{"formula": "TaMo", "sg": "R-3m", "xc": "GGA-PBEsol", "unit cell volume (hexagonal axes) [Å³]": 101.2, "number of formula units Z": 3, "volume per atom [Å³]": 16.86}
{"formula": "Cu2Bi4Te", "sg": "R-3m", "xc": "r2SCAN+rVV10", "conventional cell volume (hexagonal axes, 42 atoms) [Å³]": 1206, "volume per atom [Å³]": 28.72}
{"formula": "Al₂As₂Ga₃InP₄", "sg": "Cm, monoclinic", "xc": "GFN1-xTB (tight binding)", "volume of the unit cell [Å³]": 546.2, "number of atoms in the cell": 24}
{"formula": "ordered Li₂Si₀.₅Ge₀.₅S₃", "sg": "Cm, monoclinic", "xc": "vdW-DF-cx", "cell volume V [Å³]": 480.4, "number of atoms in the cell": 24}
{"formula": "Cs2CaI2Br2", "sg": "I4/mmm", "xc": "HSEsol", "unit-cell volume [Å³]": 604.7, "number of formula units Z": 2}
{"formula": "Ac₄N₂O₃", "sg": "C2/m, monoclinic", "xc": "GGA-PBEsol", "volume of the conventional unit cell (Z = 2) [Å³]": 380.1}
{"formula": "copper mercury oxide Cu₂Hg₂O₅", "sg": "P1, triclinic", "xc": "r2SCAN+rVV10", "cell volume V (Z = 6) [Å³]": 655.6}
{"formula": "orthorhombic GePt", "xc": "revTPSS", "unit cell volume [Å³]": 128.6, "number of atoms in the cell": 8, "volume per atom [Å³]": 16.07}